AM05 predicts that cubic Zr$_{3}$SiC (Pm$\bar{3}$m) has a volume of the conventional unit cell (Z = 1) of 86.75 Å³.
r2SCAN meta-GGA gives rhombohedral potassium nonachlorodimolybdate(III) (R3) a volume of the conventional unit cell (hexagonal axes) of 1118 Å³, a number of formula units Z of 3 and a volume per atom of 26.61 Å³.